Computed values

formula, symmetry, method, remark, top optical phonon [cm-1]
sodium yttrium orthosilicate, Pnma, r²SCAN, without LO-TO splitting, 1035